DFT results

## chalcopyrite ZnGeP2 (I-42d, No. 122)
r2SCAN meta-GGA results
shear modulus of elasticity: 55 GPa
elastic modulus (E): 136 GPa

## PtGeO4 (P2/m)
r2SCAN meta-GGA results
shear modulus of elasticity: 116 GPa
elastic modulus (E): 302 GPa
ν: 0.30
ρ_calc: 9.08 g cm⁻³
incompressibility K: 243 GPa
elastic anisotropy index Aᵁ: 3.7

## La4GeSb2 (I-42d, No. 122)
r2SCAN+rVV10 results
shear modulus of elasticity: 28.8 GPa
elastic modulus (E): 72.5 GPa
ν: 0.26
ρ_calc: 6.58 g cm⁻³
incompressibility K: 49.7 GPa
elastic anisotropy index Aᵁ: 0.24

## Bi2Se3 (Cmcm, No. 63)
r2SCAN+rVV10 results
shear modulus of elasticity: 19 GPa
elastic modulus (E): 47 GPa
expt.: Bi2Se3 (R-3m): Young's modulus 110.2 GPa (Se-deficient, Bi-rich, c-axis-oriented film on InP(111), nanoindentation)